hexagonal Zr5NiBi3 (space group P63/mcm) by a learned potential, quasi-harmonic to first order, on a structure that the potential relaxed and DFT didn't => MLIP-predicted CLTE at T = 300 K, averaged over the three axes 10.6 10⁻⁶/K, mean αL (ML potential, 300–1000 K) 10.9 10⁻⁶/K, Grüneisen parameter γ at 300 K (MLIP) 1.95, αV KT (300 K, ML potential) 3.64 MPa/K, MLIP-predicted coefficient of thermal expansion αa at 300 K 8.6 10⁻⁶/K, linear thermal expansion coefficient along the b axis at 300 K from a machine-learned potential 8.6 10⁻⁶/K
Ce3TiBi5 (space group P63/mcm) by a learned potential, quasi-harmonic to first order, on a structure that the potential relaxed and DFT didn't => MLIP-predicted CLTE at T = 300 K, averaged over the three axes 13.4 10⁻⁶/K, mean αL (ML potential, 300–1000 K) 13.6 10⁻⁶/K, Grüneisen parameter γ at 300 K (MLIP) 1.81, αV KT (300 K, ML potential) 2.60 MPa/K, MLIP-predicted coefficient of thermal expansion αa at 300 K 11.3 10⁻⁶/K, linear thermal expansion coefficient along the b axis at 300 K from a machine-learned potential 11.3 10⁻⁶/K
monoclinic NaBa2LuSi2O8 (space group C2/c) by a learned potential, quasi-harmonic to first order, on a structure that the potential relaxed and DFT didn't => MLIP-predicted CLTE at T = 300 K, averaged over the three axes 11.8 10⁻⁶/K, mean αL (ML potential, 300–1000 K) 12.9 10⁻⁶/K, Grüneisen parameter γ at 300 K (MLIP) 1.40, αV KT (300 K, ML potential) 2.98 MPa/K
orthorhombic Co3MnO4 (space group Cmmm) by a learned potential, quasi-harmonic to first order, on a structure that the potential relaxed and DFT didn't => MLIP-predicted CLTE at T = 300 K, averaged over the three axes 10.6 10⁻⁶/K, mean αL (ML potential, 300–1000 K) 12.0 10⁻⁶/K, Grüneisen parameter γ at 300 K (MLIP) 1.61, αV KT (300 K, ML potential) 5.68 MPa/K, MLIP-predicted coefficient of thermal expansion αa at 300 K 10.8 10⁻⁶/K, linear thermal expansion coefficient along the b axis at 300 K from a machine-learned potential 9.9 10⁻⁶/K
orthorhombic K3YB2O6 (space group Pbcn) by a learned potential, quasi-harmonic to first order, on a structure that the potential relaxed and DFT didn't => MLIP-predicted CLTE at T = 300 K, averaged over the three axes 5.4 10⁻⁶/K, mean αL (ML potential, 300–1000 K) 6.6 10⁻⁶/K, Grüneisen parameter γ at 300 K (MLIP) 0.52, αV KT (300 K, ML potential) 1.05 MPa/K, MLIP-predicted coefficient of thermal expansion αa at 300 K 17.1 10⁻⁶/K, linear thermal expansion coefficient along the b axis at 300 K from a machine-learned potential 1.3 10⁻⁶/K
monoclinic ordered Ta0.5Nb0.5P4 (space group C2) by a learned potential, quasi-harmonic to first order, on a structure that the potential relaxed and DFT didn't => MLIP-predicted CLTE at T = 300 K, averaged over the three axes 5.2 10⁻⁶/K, mean αL (ML potential, 300–1000 K) 6.1 10⁻⁶/K, Grüneisen parameter γ at 300 K (MLIP) 1.01, αV KT (300 K, ML potential) 2.04 MPa/K
hexagonal SrBrCl (space group P-62m) by PET-OMAD, quasi-harmonic to first order (on a structure that the potential relaxed and DFT didn't) => MLIP-predicted CLTE at T = 300 K, averaged over the three axes 28.0 10⁻⁶/K, Grüneisen parameter γ at 300 K (MLIP) 2.09, MLIP-predicted coefficient of thermal expansion αa at 300 K 23.8 10⁻⁶/K, linear thermal expansion coefficient along the b axis at 300 K from a machine-learned potential 23.8 10⁻⁶/K, coefficient of linear thermal expansion parallel to c at 300 K (machine learning force field) 36.3 10⁻⁶/K
rhombohedral Dy2NiAs2 (space group R-3m) by PET-OMat, quasi-harmonic to first order (on a structure that the potential relaxed and DFT didn't) => MLIP-predicted CLTE at T = 300 K, averaged over the three axes 10.5 10⁻⁶/K, mean αL (ML potential, 300–1000 K) 10.8 10⁻⁶/K, Grüneisen parameter γ at 300 K (MLIP) 1.50, MLIP-predicted coefficient of thermal expansion αa at 300 K 14.3 10⁻⁶/K, linear thermal expansion coefficient along the b axis at 300 K from a machine-learned potential 14.3 10⁻⁶/K, coefficient of linear thermal expansion parallel to c at 300 K (machine learning force field) 2.9 10⁻⁶/K